Simulation summary

Formula, Symmetry, System, Theory, Remark, Result
CdSiP2, I-42d, -, rev-vdW-DF2, -, cell volume per atom 21.3 Å³ per atom
MnFe4Co2Ni, I4/mmm, -, HSE06, -, electronic density of states near the Fermi level (within about 0.2 eV) 0.327 states/eV per atom; spin polarisation of the electronic states near the Fermi level -30.63 %; maximum site-projected spin moment 3.288 μB
orthorhombic AgBi₂Pd₈, Immm, -, r²SCAN, -, average imaginary part of the interband relative permittivity (800–2500 nm) 41
rhombohedral SSe₃Sr₄, R3̄m, -, r²SCAN+rVV10, -, n-type DOS effective mass 0.99 m₀; Nc at 300 K 2.5e+19 cm⁻³; gap to the next-higher conduction band 0.87 eV; effective hole mass 0.91 m₀; effective hole mass for density of states calculations 1.4 m₀; effective DOS Nv (T = 300 K) 4.3e+19 cm⁻³
trigonal Al₆SSe₅, P3m1, -, rev-vdW-DF2, -, cell volume per atom 24.5 Å³ per atom
orthorhombic AlMgScSe₄, Pnma, -, r²SCAN, -, E_f -1.51 eV atom⁻¹
CsRbGeSeS2, C2/m, -, r²SCAN+rVV10, -, E_hull 6 meV/atom; cohesive energy Ec 3.53 eV atom⁻¹; density 3.63 g/cm³
hexagonal HfSnTi₄, P6/mmm, -, r²SCAN, -, N(EF) 0.34 per eV per atom
monoclinic CuI₆MnRb₂, Cm, -, r²SCAN+U+rVV10, -, N(EF) 0.095 per eV per atom
MnPd2Ag, P4/mmm, -, r²SCAN, -, mean Bader atomic volume of manganese 11.5 Å^3; mean Bader atomic volume of palladium 17.2 Å^3; mean Bader atomic volume of silver 15.9 Å^3
Ti10Si7, P-31m, -, r²SCAN, -, number of electrons in occupied 3d states per Ti atom 3.0; Ti 3d-band center vs. EF (occupied states) -1.64 eV; number of electrons in occupied 3p states per Si atom 3.1; Si 3p-band center vs. EF (occupied states) -2.97 eV
cubic Al₈HfIr₁₆Sc₇, Fm3̄m, -, r²SCAN, -, density 13.10 g/cm³; decomposition energy (negative if stable) 7 meV/atom; cohesive energy Ec 6.62 eV atom⁻¹; total density of states (TDOS) at EF 0.20 per eV per atom
tetragonal AuPtSr₂, P4/mmm, -, r²SCAN, -, mean Bader charge on strontium atoms 1.36 e; mean Bader charge on platinum atoms -1.52 e; mean Bader charge on gold atoms -1.20 e
tetragonal Au₃Ba₂MgSn₄, P4̄m2, -, r²SCAN, -, worst-axis ρ0λ 44.6 ×10⁻¹⁶ Ω m²
orthorhombic EuIn₂, Imma, -, MACE-MPA-0 (machine-learned potential), -, shear modulus (VRH average) 21.07 GPa; Young's modulus (Voigt–Reuss–Hill average) 53.23 GPa; highest Γ-point phonon frequency of the simulation cell 141.3 cm-1; isotropic Poisson ratio (VRH) 0.263; isotropic aggregate VP 2.986 km s⁻¹; transverse elastic wave velocity in the polycrystal 1.693 km s⁻¹
MoSCl3, C2/c, -, r²SCAN+U+rVV10, -, number of electrons in occupied 4d states per Mo atom 4.6; number of electrons in occupied 3p states per S atom 4.0; occupied S 3p band center relative to the valence band maximum -3.69 eV; number of electrons in occupied 3p states per Cl atom 5.4; occupied Cl 3p band center relative to the valence band maximum -2.36 eV
orthorhombic BaCuSbSn, Cmcm, -, r²SCAN+rVV10, -, C11 76.8 GPa; C12 37.2 GPa; C13 41.8 GPa; C22 94.7 GPa; C23 35.8 GPa; C33 89.4 GPa
monoclinic S₂Se₈Zr₅, C2/m, "neutral Se monovacancy (site 4 of 4), 30 atoms per supercell", optB88-vdW, "doubtful: the moment doesn't fit the electron count, so bands are partly filled on this k-mesh", calculated largest energy gap near the Fermi level 0.478 eV; calculated HOMO-LUMO energy gap ΔEHL 0.000 eV
Cu2Mg2(PO4)2(OH)2·5H2O, C2/c, -, r²SCAN+rVV10, -, minimum H–O interatomic distance 0.97 Å; minimum P–O interatomic distance 1.51 Å; minimum Cu–O interatomic distance 1.94 Å; minimum Mg–O interatomic distance 2.03 Å
cubic GeI₈Na₆, Fm3̄m, -, r²SCAN+rVV10, -, E_hull 7 meV/atom; cohesive energy Ec 2.73 eV atom⁻¹; density 3.98 g/cm³; spin-orbit-corrected formation energy per atom -1.217 eV atom⁻¹
triclinic C₂₈H₂₈N₂NiO₂S₄, P1̄, -, r²SCAN+rVV10, -, principal EFG component Vzz at the N site -6.79 ×10²¹ V/m²; asymmetry parameter η of the N EFG tensor 0.26; magnitude of the N quadrupole coupling constant 3.35 MHz; highest-frequency N NQR line 2.74 MHz; principal EFG component Vzz at the Ni site -2.63 ×10²¹ V/m²; asymmetry parameter η of the Ni EFG tensor 0.47
La4PdAg, P4/mcc, -, r²SCAN, -, E_f -0.35 eV atom⁻¹
orthorhombic Br₅HNa₂Sn, Cmc2₁, -, r²SCAN+rVV10, -, minimum H–Br interatomic distance 1.45 Å; minimum Sn–Br interatomic distance 2.75 Å; minimum Na–Br interatomic distance 2.93 Å
BeTe(110) covered by YSi, -, -, r²SCAN with HSE06 band edges, this method failed a lab check: a barrier's change between two contacts on one III–V crystal; this method failed a lab check: a barrier's change between two nitrides or other such compounds on Si or Ge, electron Schottky barrier 1.25 eV; hole Schottky barrier 1.16 eV
rhombohedral Ba₄Nb₂O₁₂Tc, R3m, -, r²SCAN, -, magnetization 0.043 T
rhombohedral C₂InKO₆, R3̄, -, r²SCAN, -, "constant-volume specific heat (Cv, 298 K) 0.580 J/g·K"
tetragonal Ga₄La₂Pt₃Ru, P4̄m2, -, r²SCAN, -, principal EFG component Vzz at the La site 1.91 ×10²¹ V/m²; magnitude of the La quadrupole coupling constant 9.50 MHz; highest-frequency La NQR line 2.03 MHz; principal EFG component Vzz at the Ru site 6.68 ×10²¹ V/m²; asymmetry parameter η of the Ru EFG tensor 0.00
AlAsO4, P3121, Si on As's site, HSE06, further charges may be stable, (−/0) CTL above the VBM 1.80 eV; (−/0) CTL below the CBM 4.48 eV
monoclinic Cu₂Te₃Ti, C2/m, "H interstitial, Δμ at the growth limit of lowest defect ΔHf", r²SCAN with HSE06 band edges, -, defect formation energy with EF halfway between the VBM and CBM 1.63 eV
monoclinic CrI₂, C2/m, -, r²SCAN+U+rVV10, -, C44 6.5 GPa; C55 5.7 GPa; C66 11.5 GPa; C15 1.6 GPa; C25 -0.7 GPa; C35 0.7 GPa
ZnSiSb2, I-42d, -, HISS, -, calculated Eg 1.40 eV
W3Mn, Fm-3m, -, HSE06, -, electronic density of states near the Fermi level (within about 0.2 eV) 0.544 states/eV per atom; spin polarisation of the electronic states near the Fermi level 21.73 %; shear modulus (VRH average) 92.48 GPa; Young's modulus (Voigt–Reuss–Hill average) 245.5 GPa; elastic stiffness constant C11 338.6 GPa; elastic stiffness constant C12 186.1 GPa